First-principles data

When SnMg4GeSi2N8 [P1] is calculated with DFT-LDA, the volume of the conventional unit cell is 185.0 Å³, the number of formula units Z is 1 and the volume per atom is 11.56 Å³.
When CuYTe2 [Pnma] is calculated with r2SCAN+rVV10, the volume of the conventional unit cell is 446.2 Å³ and the number of atoms in the cell is 16.
We ran MACE-MPA-0+D3(BJ) (machine-learned potential) on Sr2HfZrO6 [Amm2] and found that its volume of the conventional unit cell (20 atoms) is 286.1 Å³ and its volume per atom is 14.31 Å³.
When LaKO2 [R-3m] is calculated with HSE, the volume of the conventional unit cell (hexagonal axes, 12 atoms) is 223.1 Å³ and the volume per atom is 18.59 Å³.
We ran PET-MAD-S 1.6 (machine-learned potential) on Hf2CN [P-6m2] and found that its volume of the conventional unit cell (8 atoms) is 96.57 Å³ and its volume per atom is 12.07 Å³.
When NiLaSi [P2_13] is calculated with r²SCAN, the volume of the conventional unit cell (Z = 4) is 241.3 Å³.
We ran HSE06+D3 on In3GaSe3S [P1] and found that its volume of the conventional unit cell is 224.1 Å³ and its number of formula units Z is 1.
When Ga2CuAuSe4 [I-42m] is calculated with GGA-PBEsol, the volume of the conventional unit cell (Z = 2) is 364.9 Å³ and the volume per atom is 22.81 Å³.
When S [R-3m] is calculated with SCAN+rVV10, the volume of the conventional unit cell (hexagonal axes) is 132.9 Å³ and the number of atoms in the cell is 6.
When ZrMnSc2O6 [R3] is calculated with r²SCAN, the volume of the conventional unit cell (hexagonal axes, 30 atoms) is 360.7 Å³ and the volume per atom is 12.02 Å³.
We ran EAM (force field) on Al3Ti2 [P4/m] and found that its volume of the conventional unit cell (10 atoms) is 172.8 Å³.
We ran PET-OMAD-S (machine-learned potential) on Mg2La [Fd-3m] and found that its volume of the conventional unit cell (Z = 8) is 655.5 Å³.
When BiIn4Ag3 [Pm] is calculated with r2SCAN+rVV10, the volume of the conventional unit cell (Z = 1) is 187.1 Å³.
We ran r²SCAN on Cr3Si-type Mo3Si and found that its volume of the conventional unit cell (Z = 2) is 116.6 Å³ and its volume per atom is 14.57 Å³.
We ran r²SCAN on Pt2Y3La2 [C2/m] and found that its volume of the conventional unit cell (Z = 2) is 402.4 Å³ and its volume per atom is 28.74 Å³.
We ran r²SCAN on Y4GaN5 [Imm2] and found that its volume of the conventional unit cell (20 atoms) is 334.5 Å³.
When B2 WMo [Pm-3m] is calculated with GGA-PBEsol, the volume of the conventional unit cell (2 atoms) is 30.98 Å³ and the volume per atom is 15.49 Å³.
We ran r²SCAN on ZnAlAsTe [Pmn21] and found that its volume of the conventional unit cell is 204.1 Å³ and its number of formula units Z is 2.
When TlOsSc2 [Fm-3m] is calculated with r²SCAN, the volume of the conventional unit cell (16 atoms) is 305.9 Å³.
When CdCa2Te3 [Immm] is calculated with DFT-LDA, the volume of the conventional unit cell is 345.1 Å³ and the number of formula units Z is 2.
We ran HSE on chalcopyrite MgSiAs2 and found that its volume of the conventional unit cell (Z = 4) is 374.9 Å³.
We ran r²SCAN on Sn2PdMgSr [F222] and found that its volume of the conventional unit cell (Z = 4) is 500.8 Å³.
When B2 AlFe is calculated with GGA-PBE, the volume of the conventional unit cell is 23.87 Å³ and the number of atoms in the cell is 2.
When Zn2MgO3 [P3m1] is calculated with rigid-ion Morse (force field), the volume of the conventional unit cell is 70.82 Å³ and the number of atoms in the cell is 6.